1. scandium tantalum chloride (ScTa6Cl18) in R-3: r2SCAN meta-GGA average Sc Bader charge 2.03 e, average Ta Bader charge 1.51 e, average Cl Bader charge -0.62 e